Computed values

Task: estimate the DFT (r2SCAN) result for Zr3PtC (Cmcm, No. 63).
Answer: unit cell volume 354.0 Å³ and number of atoms in the cell 20

Q: What does PBEsol+D3 give for ordered In0.5Ga0.5N (P3m1, No. 156)?
A: The conventional cell volume (4 atoms) is 53.71 Å³ and the volume per atom is 13.43 Å³.

Q: What does DFT (r2SCAN) give for CeNiP (P6_3/mmc, No. 194)?
A: The unit cell volume is 107.8 Å³ and the number of atoms in the cell is 6.

Q: What does r2SCAN+rVV10 give for GeSi2As3 (Cm, No. 8)?
A: The volume of the conventional unit cell is 559.0 Å³ and the number of atoms in the cell is 24.

Q: What does PET-OMat-S (machine-learned potential) give for YCuSi (P4/nmm, No. 129)?
A: The volume of the unit cell is 110.4 Å³ and the number of atoms in the cell is 6.

Task: estimate the DFT (PBEsol) result for TiCl2 (Fm-3m, No. 225).
Answer: cell volume V 229.3 Å³ and number of atoms in the cell 12

Task: estimate the r2SCAN+U result for Sm2MnTiO6 (P2_1/c, No. 14).
Answer: cell volume (Z = 2) 243.4 Å³ and volume per atom 12.17 Å³

Q: What does SevenNet-l3i5 (machine-learned potential) give for TiCrNi2Sb2 (R3m, No. 160)?
A: The unit cell volume (hexagonal axes, 18 atoms) is 313.6 Å³.

Q: What does BEEF-vdW give for Au2ZnSnS3Te (Cm, No. 8)?
A: The volume of the conventional unit cell (16 atoms) is 427.3 Å³ and the volume per atom is 26.71 Å³.

Q: What does MACE-MPA-0 (machine-learned potential) give for CsMgN3O6 (R3, No. 146)?
A: The cell volume V (hexagonal axes) is 505.9 Å³ and the number of formula units Z is 3.

Task: estimate the DFT (PBEsol) result for Y4Sb3Bi (P2/c, No. 13).
Answer: unit cell volume 465.2 Å³, number of atoms in the cell 16 and volume per atom 29.08 Å³

Task: estimate the DFT (LDA) result for BaHF (F-43m).
Answer: volume of the conventional unit cell (12 atoms) 227.2 Å³

Q: What does DFT (r2SCAN) give for Pt8In2P (P4/mmm, No. 123)?
A: The cell volume (11 atoms) is 175.0 Å³ and the volume per atom is 15.91 Å³.

Task: estimate the DFT (r2SCAN) result for NbTaAl2 (Cmmm, No. 65).
Answer: unit cell volume 132.9 Å³ and number of formula units Z 2

Q: What does DFT (r2SCAN) give for Eu2VO4 (I4/mmm, No. 139)?
A: The unit-cell volume (Z = 2) is 179.8 Å³.

Task: estimate the SevenNet-0+D3(BJ) (machine-learned potential) result for wurtzite InAs.
Answer: unit cell volume 113.6 Å³ and number of atoms in the cell 4

Task: estimate the PBE0 result for Lu5Sn3 (P63/mcm).
Answer: volume of the conventional unit cell 424.2 Å³ and number of atoms in the cell 16

Task: estimate the DFT (PBEsol) result for Au (Im-3m).
Answer: unit-cell volume (2 atoms) 33.98 Å³

Q: What does DFT (r2SCAN) give for LaBiO2S (P2_1/m, No. 11)?
A: The conventional cell volume is 203.3 Å³, the number of atoms in the cell is 10 and the volume per atom is 20.33 Å³.

Task: estimate the CHGNet 0.3.0 (machine-learned potential) result for tetragonal Sr2MgMoO6.
Answer: unit cell volume (20 atoms) 255.7 Å³

Task: estimate the r2SCAN+rVV10 result for Cu2O(SO4) (C2/m, No. 12).
Answer: volume of the conventional unit cell 373.4 Å³ and number of atoms in the cell 32

Task: estimate the DFT (r2SCAN) result for Hf3Pd3Sb4 (I-43d, No. 220).
Answer: volume of the conventional unit cell 824.0 Å³ and number of formula units Z 4

Task: estimate the optB86b-vdW result for Ge2SiC (P-4m2, No. 115).
Answer: volume of the conventional unit cell 66.33 Å³ and number of formula units Z 1

Q: What does DFT (r2SCAN) give for LaTa3O6 (P6_3/mcm, No. 193)?
A: The unit cell volume is 271.2 Å³ and the number of atoms in the cell is 20.